| crystal | symmetry | functional | volume of the conventional unit cell [Å³] | number of atoms in the cell |
|---|---|---|---|---|
| Be₈HfTa₃ | #69 | r2SCAN meta-GGA | 563.2 | 48 |